| formula | theory | remark | Allen-Feldman thermal conductivity at 300 K [W/(m K)] | thermal diffusivity at 300 K [mm²/s] |
|---|---|---|---|---|
| amorphous 33.5HfO2–29.2TiO2–29.2ZrO2–8.1Y2O3 (mol%) | r²SCAN+rVV10 | a learned potential made the glass; this method failed its lab check; its conductivities tend to be low | 0.950 | 0.370 |
| amorphous C38H24B20N18 (ρ = 3.118 g/cm³) | r²SCAN+rVV10 | a learned potential made the glass; the glass is under strong stress; this method failed its lab check; its conductivities tend to be low | 2.00 | 0.890 |
| amorphous Hf0.76Si0.17Al0.07O0.786N0.786 | r²SCAN+rVV10 | a learned potential made the glass; this method failed its lab check; its conductivities tend to be low | 0.750 | 0.315 |
| amorphous La20Al20O60 | r²SCAN+rVV10 | a learned potential made the glass; this method failed its lab check; its conductivities tend to be low | 0.773 | 0.356 |